{"compound": "HfCr2N3 (hafnium chromium nitride)", "space_group": "I4/mmm, No. 139", "method": "DFT-PBE", "unit cell volume (Z = 2) [Å³]": 122.1, "volume per atom [Å³]": 10.18}
{"compound": "TiMo intermetallic", "space_group": "I4/mmm, No. 139", "method": "DFT-PBEsol", "unit cell volume [Å³]": 248.2, "number of atoms in the cell": 16}
{"compound": "NbN2", "space_group": "Cmce", "method": "DFT-r2SCAN", "unit cell volume [Å³]": 216.5, "number of atoms in the cell": 24}
{"compound": "Ca2FeNbO6 (calcium iron niobium oxide)", "space_group": "P4/mmm, No. 123", "method": "DFT-PBE", "remark": "doubtful", "unit cell volume [Å³]": 122.6, "number of atoms in the cell": 10}
{"compound": "HgPb3S3Se", "space_group": "R3m", "method": "DFT (LDA)", "unit cell volume (hexagonal axes, 24 atoms) [Å³]": 572.9}
{"compound": "BaSrLi2P2 (barium strontium lithium phosphide)", "space_group": "P-3m1, No. 164", "method": "DFT (LDA)", "unit cell volume [Å³]": 134.9, "number of formula units Z": 1, "volume per atom [Å³]": 22.48}
{"compound": "PbLa2SnO6", "space_group": "R3", "method": "DFT-r2SCAN", "unit cell volume (hexagonal axes) [Å³]": 487.1, "number of atoms in the cell": 30}
{"compound": "Bi4O4Se3", "space_group": "Amm2, No. 38", "method": "rev-vdW-DF2", "unit cell volume [Å³]": 438.0, "number of atoms in the cell": 22}
{"compound": "Mg15PdHf8O32 (magnesium palladium hafnium oxide)", "space_group": "P1, No. 1", "method": "DFT-r2SCAN", "unit cell volume [Å³]": 714.6, "number of formula units Z": 1}
{"compound": "KZnPuS3 (potassium zinc plutonium sulfide)", "space_group": "Cmcm, No. 63", "method": "r²SCAN+rVV10", "unit cell volume [Å³]": 599.5, "number of atoms in the cell": 24}
{"compound": "HfTiGe2O8", "space_group": "Cm, No. 8", "method": "MACE-MPA-0 (machine-learned potential)", "unit cell volume [Å³]": 286.4, "number of atoms in the cell": 24, "volume per atom [Å³]": 11.93}
{"compound": "tetragonal red lead", "method": "r²SCAN+rVV10", "unit cell volume (28 atoms) [Å³]": 514.6}